Computed values

Compound & Space group & Case & Functional & Remark & Eb of one added B atom [eV] \\
\hline
Ru2Ge3 & Pbcn & interstitial B & r²SCAN & may include the filling of a band, for that concentration alone, with the framework broken & -3.10 \\